First-principles data

## cotunnite-type SrH2 (Pnma), start: HSE06
derived from G₀W₀@HSE06 results
ΔE$_{g}$ (G₀W₀ − HSE06): 1.40 eV